Calculated properties

TiTaPd$_4$ [No. 123] | r²SCAN | imaginary part of the interband dielectric function at 3 eV: 25 | imaginary part of the interband dielectric function at 5 eV: 9.9
WPdPt$_{14}$ [No. 123] | r²SCAN | imaginary part of the interband dielectric function at 0.5 eV: 198 | imaginary part of the interband dielectric function at 0.75 eV: 98 | imaginary part of the interband dielectric function at 1 eV: 63 | imaginary part of the interband dielectric function at 1.25 eV: 64 | imaginary part of the interband dielectric function at 1.5 eV: 47 | imaginary part of the interband dielectric function at 2 eV: 27
Sc$_6$Sn$_2$CN [No. 123] | r²SCAN | imaginary part of the interband dielectric function at 3 eV: 12 | imaginary part of the interband dielectric function at 5 eV: 9.3
Au$_4$In [No. 74] | r²SCAN | imaginary part of the interband dielectric function at 0.5 eV: 66 | imaginary part of the interband dielectric function at 0.75 eV: 55 | imaginary part of the interband dielectric function at 1 eV: 43 | imaginary part of the interband dielectric function at 1.25 eV: 24 | imaginary part of the interband dielectric function at 1.5 eV: 20 | imaginary part of the interband dielectric function at 2 eV: 15
Hf$_6$NS [No. 148] | r²SCAN | imaginary part of the interband dielectric function at 0.5 eV: 33 | imaginary part of the interband dielectric function at 0.75 eV: 36 | imaginary part of the interband dielectric function at 1 eV: 28 | imaginary part of the interband dielectric function at 1.25 eV: 30 | imaginary part of the interband dielectric function at 1.5 eV: 25 | imaginary part of the interband dielectric function at 2 eV: 19
Ni$_8$Sn [No. 139] | r²SCAN | imaginary part of the interband dielectric function at 0.5 eV: 86 | imaginary part of the interband dielectric function at 0.75 eV: 42 | imaginary part of the interband dielectric function at 1 eV: 37 | imaginary part of the interband dielectric function at 1.25 eV: 33 | imaginary part of the interband dielectric function at 1.5 eV: 28 | imaginary part of the interband dielectric function at 2 eV: 18
palladium (Pd) [No. 166] | r²SCAN | imaginary part of the interband dielectric function at 0.5 eV: 105 | imaginary part of the interband dielectric function at 0.75 eV: 57 | imaginary part of the interband dielectric function at 1 eV: 42 | imaginary part of the interband dielectric function at 1.25 eV: 32 | imaginary part of the interband dielectric function at 1.5 eV: 27 | imaginary part of the interband dielectric function at 2 eV: 19
Sc$_4$Sb$_2$O [No. 139] | r²SCAN | imaginary part of the interband dielectric function at 0.5 eV: 55 | imaginary part of the interband dielectric function at 0.75 eV: 41 | imaginary part of the interband dielectric function at 1 eV: 19 | imaginary part of the interband dielectric function at 1.25 eV: 15 | imaginary part of the interband dielectric function at 1.5 eV: 12 | imaginary part of the interband dielectric function at 2 eV: 6.8
LaCu$_3$Ru$_4$O$_{12}$ [No. 204] | r²SCAN | imaginary part of the interband dielectric function at 0.5 eV: 31 | imaginary part of the interband dielectric function at 0.75 eV: 12 | imaginary part of the interband dielectric function at 1.25 eV: 3.6 | imaginary part of the interband dielectric function at 2 eV: 7.3
WCrIr$_6$ [No. 187] | r²SCAN | imaginary part of the interband dielectric function at 0.5 eV: 88 | imaginary part of the interband dielectric function at 0.75 eV: 48 | imaginary part of the interband dielectric function at 1 eV: 36 | imaginary part of the interband dielectric function at 1.25 eV: 33 | imaginary part of the interband dielectric function at 1.5 eV: 33 | imaginary part of the interband dielectric function at 2 eV: 35
Ti3Fe2 [P4/mmm] | r²SCAN | imaginary part of the interband dielectric function at 3 eV: 30 | imaginary part of the interband dielectric function at 5 eV: 9.8
alpha-YbAlB$_4$ | r²SCAN | imaginary part of the interband dielectric function at 0.5 eV: 51 | imaginary part of the interband dielectric function at 0.75 eV: 28 | imaginary part of the interband dielectric function at 1 eV: 41 | imaginary part of the interband dielectric function at 1.25 eV: 25 | imaginary part of the interband dielectric function at 1.5 eV: 15 | imaginary part of the interband dielectric function at 2 eV: 11
Sc3Ni2Ga9 [Immm] | r²SCAN | imaginary part of the interband dielectric function at 3 eV: 18 | imaginary part of the interband dielectric function at 5 eV: 11
ZrAgSn [P63mc] | r²SCAN | imaginary part of the interband dielectric function at 3 eV: 15 | imaginary part of the interband dielectric function at 5 eV: 11
LaC2 [C2/c] | r²SCAN | imaginary part of the interband dielectric function at 3 eV: 1.9 | imaginary part of the interband dielectric function at 5 eV: 2.1
Y$_2$MgCu$_3$Ge$_4$ [No. 115] | r²SCAN | imaginary part of the interband dielectric function at 3 eV: 16 | imaginary part of the interband dielectric function at 5 eV: 8.9
Sc2Pt4ZnSi3 [P-4m2] | r²SCAN | imaginary part of the interband dielectric function at 3 eV: 12 | imaginary part of the interband dielectric function at 5 eV: 7.1
Cu$_8$Zn$_2$Al [No. 12] | r²SCAN | imaginary part of the interband dielectric function at 0.5 eV: 52 | imaginary part of the interband dielectric function at 0.75 eV: 40 | imaginary part of the interband dielectric function at 1 eV: 15 | imaginary part of the interband dielectric function at 1.25 eV: 6.5 | imaginary part of the interband dielectric function at 1.5 eV: 3.6 | imaginary part of the interband dielectric function at 2 eV: 1.8
CaNi$_2$RhB [No. 123] | r²SCAN | imaginary part of the interband dielectric function at 3 eV: 11 | imaginary part of the interband dielectric function at 5 eV: 4.2
MgRu2Al2 [P4/mbm] | r²SCAN | imaginary part of the interband dielectric function at 3 eV: 6.9 | imaginary part of the interband dielectric function at 5 eV: 8.4
Ca2Pd6Bi [C2/m] | r²SCAN | imaginary part of the interband dielectric function at 0.5 eV: 70 | imaginary part of the interband dielectric function at 0.75 eV: 42 | imaginary part of the interband dielectric function at 1 eV: 35 | imaginary part of the interband dielectric function at 1.25 eV: 28 | imaginary part of the interband dielectric function at 1.5 eV: 22 | imaginary part of the interband dielectric function at 2 eV: 14
ZrRhPdSn [No. 216] | r²SCAN | imaginary part of the interband dielectric function at 3 eV: 14 | imaginary part of the interband dielectric function at 5 eV: 14
CrFe2Rh [Pmm2] | r²SCAN | imaginary part of the interband dielectric function at 3 eV: 20 | imaginary part of the interband dielectric function at 5 eV: 7.2
Y2CoGa8 [P4/mmm] | r²SCAN | imaginary part of the interband dielectric function at 3 eV: 18 | imaginary part of the interband dielectric function at 5 eV: 6.9
La$_2$GeSe [No. 123] | r2SCAN+rVV10 | imaginary part of the interband dielectric function at 3 eV: 8.0 | imaginary part of the interband dielectric function at 5 eV: 7.9
BaPd$_3$Al$_2$ [No. 191] | r²SCAN | imaginary part of the interband dielectric function at 0.5 eV: 37 | imaginary part of the interband dielectric function at 0.75 eV: 33 | imaginary part of the interband dielectric function at 1 eV: 27 | imaginary part of the interband dielectric function at 1.25 eV: 39 | imaginary part of the interband dielectric function at 1.5 eV: 20 | imaginary part of the interband dielectric function at 2 eV: 11
Y$_3$Ir$_2$ [No. 167] | r²SCAN | imaginary part of the interband dielectric function at 0.5 eV: 62 | imaginary part of the interband dielectric function at 0.75 eV: 29 | imaginary part of the interband dielectric function at 1 eV: 21 | imaginary part of the interband dielectric function at 1.25 eV: 19 | imaginary part of the interband dielectric function at 1.5 eV: 19 | imaginary part of the interband dielectric function at 2 eV: 17
FeB [Cmcm] | r²SCAN | imaginary part of the interband dielectric function at 0.5 eV: 41 | imaginary part of the interband dielectric function at 0.75 eV: 33 | imaginary part of the interband dielectric function at 1 eV: 24 | imaginary part of the interband dielectric function at 1.25 eV: 21 | imaginary part of the interband dielectric function at 1.5 eV: 18 | imaginary part of the interband dielectric function at 2 eV: 16
YAl [Cmcm] | r²SCAN | imaginary part of the interband dielectric function at 0.5 eV: 47 | imaginary part of the interband dielectric function at 0.75 eV: 42 | imaginary part of the interband dielectric function at 1 eV: 39 | imaginary part of the interband dielectric function at 1.25 eV: 32 | imaginary part of the interband dielectric function at 1.5 eV: 31 | imaginary part of the interband dielectric function at 2 eV: 19
VFe$_6$Rh [No. 123] | r²SCAN | imaginary part of the interband dielectric function at 3 eV: 21 | imaginary part of the interband dielectric function at 5 eV: 7.3
EuCu$_4$P$_3$ [No. 123] | r²SCAN | imaginary part of the interband dielectric function at 3 eV: 16 | imaginary part of the interband dielectric function at 5 eV: 8.6
Ti4GeN2S [P-6m2] | r²SCAN | imaginary part of the interband dielectric function at 0.5 eV: 50 | imaginary part of the interband dielectric function at 0.75 eV: 48 | imaginary part of the interband dielectric function at 1 eV: 34 | imaginary part of the interband dielectric function at 1.25 eV: 29 | imaginary part of the interband dielectric function at 1.5 eV: 23 | imaginary part of the interband dielectric function at 2 eV: 21